Simulation summary

| Compound | Symmetry | Method | Result | lab value |
|---|---|---|---|---|
| CrMnRuGe | F-43m, No. 216 | r2SCAN meta-GGA | elastic constant (C11) 211 GPa; elastic constant (C12) 140 GPa; elastic constant (C44) 121 GPa | - |
| ZrAsS | Immm | r2SCAN meta-GGA | elastic constant (C44) 59.8 GPa; elastic constant (C55) 82.4 GPa; elastic constant (C66) 55.1 GPa | - |
| CuSeF6 | P-1 | r2SCAN meta-GGA | elastic constant (C24) -10.1 GPa; elastic constant (C25) 3.2 GPa; elastic constant (C26) -3.9 GPa; elastic constant (C34) 11.7 GPa; elastic constant (C35) -5.8 GPa; elastic constant (C36) -5.0 GPa | - |
| BaIrGa | P4/nmm, No. 129 | r2SCAN+rVV10 | elastic constant (C11) 117 GPa; elastic constant (C12) 32.5 GPa; elastic constant (C13) 15.8 GPa; elastic constant (C33) 27.1 GPa; elastic constant (C44) 11.0 GPa; elastic constant (C66) 45.6 GPa | - |
| Zn5Se4S | R3m, No. 160 | r2SCAN meta-GGA | elastic constant (C11) 117 GPa; elastic constant (C12) 46.6 GPa; elastic constant (C13) 39.0 GPa; elastic constant (C33) 125 GPa; elastic constant (C44) 27.0 GPa; elastic constant (C14) -11.2 GPa | - |
| MoSbO5 | P21/c, No. 14 | r2SCAN+U | elastic constant (C11) 162 GPa; elastic constant (C12) 77.9 GPa; elastic constant (C13) 48.7 GPa; elastic constant (C22) 221 GPa; elastic constant (C23) 31.5 GPa; elastic constant (C33) 190 GPa | - |
| Ba2Mg3 | Fdd2, No. 43 | r2SCAN meta-GGA | elastic constant (C44) 3.1 GPa; elastic constant (C55) 5.6 GPa; elastic constant (C66) 12.1 GPa | - |
| LaAu4ZnAl2 | R-3m, No. 166 | r2SCAN meta-GGA | elastic constant (C11) 175 GPa; elastic constant (C12) 88.2 GPa; elastic constant (C13) 78.7 GPa; elastic constant (C33) 131 GPa; elastic constant (C44) 34.5 GPa; elastic constant (C14) -16.4 GPa | - |
| Sn3Sb2Se6 | P-3, No. 147 | r2SCAN+rVV10 | elastic constant (C15) -0.7 GPa | - |
| FeGaGe | Fddd, No. 70 | r2SCAN meta-GGA | elastic constant (C44) 64.0 GPa; elastic constant (C55) 79.2 GPa; elastic constant (C66) 71.3 GPa | - |
| cesium carbonate | P21/c, No. 14 | r2SCAN meta-GGA | elastic constant (C44) 11.2 GPa; elastic constant (C55) 11.2 GPa; elastic constant (C66) 10.8 GPa; elastic constant (C15) -4.7 GPa; elastic constant (C25) -1.8 GPa; elastic constant (C35) -2.1 GPa | - |
| C26H40O2 | P-1, No. 2 | r2SCAN+rVV10 | elastic constant (C44) 6.7 GPa; elastic constant (C55) 10.4 GPa; elastic constant (C66) 10.3 GPa; elastic constant (C14) -7.2 GPa; elastic constant (C15) -14.3 GPa; elastic constant (C16) 14.7 GPa | - |
| Rb2ZrTe3 | P21/c, No. 14 | r2SCAN+rVV10 | elastic constant (C44) 2.9 GPa; elastic constant (C55) 10.4 GPa; elastic constant (C66) 14.1 GPa; elastic constant (C15) 1.7 GPa; elastic constant (C25) -5.3 GPa; elastic constant (C35) -8.2 GPa | - |
| Ag3AuTe2 | P-1, No. 2 | r2SCAN+rVV10 | elastic constant (C11) 88.4 GPa; elastic constant (C12) 51.3 GPa; elastic constant (C13) 38.1 GPa; elastic constant (C22) 54.5 GPa; elastic constant (C23) 14.4 GPa; elastic constant (C33) 53.1 GPa | - |
| rock-salt lead telluride | Fm-3m, No. 225 | r2SCAN+rVV10 | elastic constant (C11) 125 GPa; elastic constant (C12) 4.7 GPa; elastic constant (C44) 15.3 GPa | C11 = 107.2 GPa (single crystal, 298 K, adiabatic), C12 = 7.7 GPa (300 K), C44 = 13 GPa (rock salt, 300 K) |
| stillwellite (CeSiBO5) | P31, No. 144 | r2SCAN+U and HSE06 | elastic constant (C11) 245 GPa; elastic constant (C12) 91.9 GPa; elastic constant (C13) 116 GPa; elastic constant (C33) 279 GPa; elastic constant (C44) 72.5 GPa; elastic constant (C14) -3.8 GPa | - |